| Crystal | Symmetry | Case | Theory | Harmonic heat capacity at 298 K by PBEsol [J/(mol K)] |
|---|---|---|---|---|
| HfCu2Tl2Te4 | P42/mcm, #132 | element: Tl | PBEsol, harmonic, at constant volume | 219.6 |
| PaUCo2 | P2221 | - | PBEsol, harmonic, at constant volume | 95.6 |
| Be4Al3B4 | I4/mmm | - | PBEsol, harmonic, at constant volume | 183 |
| Al3Ga2IrTh3 | P-62m, #189 | - | PBEsol, harmonic, at constant volume | 212.4 |